DFT results

* tetragonal As4CdGa2Ge [No. 121]: HSE06 volume of the conventional unit cell (16 atoms) 385.7 Å³, volume per atom 24.10 Å³
* rhombohedral La2Zn17 [No. 166]: PET-OMat-S (machine-learned potential) unit cell volume (hexagonal axes, Z = 3) 965.9 Å³
* triclinic Al6In3Zn [No. 1]: PBE conventional cell volume (10 atoms) 207.9 Å³
* monoclinic Mo2PtTe8V [No. 10]: rev-vdW-DF2 cell volume V 311.2 Å³, number of formula units Z 1, volume per atom 25.93 Å³